{"compound": "Zn2SnSiO6", "space_group": "R3", "method": "r²SCAN", "conventional cell volume (hexagonal axes, 30 atoms) [Å³]": 304.0, "volume per atom [Å³]": 10.13}
{"compound": "Pd3Ra", "space_group": "P-62m", "method": "r²SCAN", "conventional cell volume (4 atoms) [Å³]": 103.2, "volume per atom [Å³]": 25.80}
{"compound": "Zn2Sc3InO8", "space_group": "R-3m", "method": "GGA-PBEsol", "unit-cell volume (hexagonal axes) [Å³]": 502.7, "number of formula units Z": 3}
{"compound": "CdEuGeS4", "space_group": "Ama2", "method": "vdW-DF3-opt2", "unit cell volume (Z = 4) [Å³]": 651.0}